First-principles data

| Formula | Symmetry | Method | Result |
|---|---|---|---|
| As3 Ga2 In2 Sb1 | #5 | HSE06 | unit cell volume 432.6 Å³; number of formula units Z 2 |
| SrCaMg4Sb4 | C2/m | AM05 | volume of the conventional unit cell 584.6 Å³; number of formula units Z 2 |
| Zn-Hf-Rh compound Zn3HfRh8 | #156 | PBEsol | volume of the unit cell (Z = 1) 180.3 Å³ |
| TiMoN2 (titanium molybdenum nitride) | #187 | optB88-vdW | conventional cell volume 39.75 Å³; number of atoms in the cell 4 |
| Ca-Mg-Zn-Al compound CaMgZn2Al2 | #164 | r2SCAN | cell volume V (Z = 1) 118.7 Å³ |
| hcp Au | P63/mmc | LDA | volume of the conventional unit cell 33.81 Å³; number of atoms in the cell 2 |
| Al1 Ga5 P4 Sb2 | #8 | PET-MAD-S 1.6 (machine-learned potential) | volume of the conventional unit cell 553.3 Å³; number of formula units Z 2; volume per atom 23.05 Å³ |
| Rb2PdP2 (rubidium palladium phosphide) | #63 | rMS-RPBEl | cell volume 623.3 Å³; number of atoms in the cell 20 |
| Sr-Mg-Ga compound Sr2MgGa7 | #21 | PET-MAD-S 1.6 (machine-learned potential) | cell volume V (Z = 2) 425.8 Å³ |
| lutetium oxide (Lu2O3) | #164 | PW91 | cell volume V (5 atoms) 62.16 Å³; volume per atom 12.43 Å³ |
| Ga3InN4 (gallium indium nitride) | #221 | LDA | unit cell volume 80.84 Å³; number of formula units Z 1; volume per atom 10.10 Å³ |
| LaLuCo2Si2 | Imma | PBEsol | cell volume V (24 atoms) 423.7 Å³ |
| BaPdO3 (barium palladium oxide) | #12 | r2SCAN | unit cell volume (Z = 4) 298.8 Å³; volume per atom 14.94 Å³ |
| Ti-Co-Ni compound TiCo2Ni | #123 | r2SCAN-L | conventional cell volume 46.21 Å³; number of formula units Z 1 |
| MgCd3Zr4Bi4 | Amm2 | PET-OMat-S (machine-learned potential) | unit cell volume 616.3 Å³; number of formula units Z 2 |
| Ba1 Ca1 H2 Mg2 P2 | #74 | PET-OMat-S (machine-learned potential) | cell volume 644.4 Å³; number of atoms in the cell 32; volume per atom 20.14 Å³ |